{"formula": "orthorhombic Mn6B2Si", "sg": "Immm, orthorhombic", "case": "-1.6% isotropic strain within the (100) plane", "xc": "r2SCAN meta-GGA", "largest Mn–ligand distance in the first coordination shell [Å]": 2.674, "strain component in the direction normal to (100) [%]": 1.262}